DFT results

Compound & Method & Conventional cell volume (13 atoms) [Å³] \\
\hline
orthorhombic Ba2LaCu3O7 & PET-MAD-S 1.6 (machine-learned potential) & 178.4 \\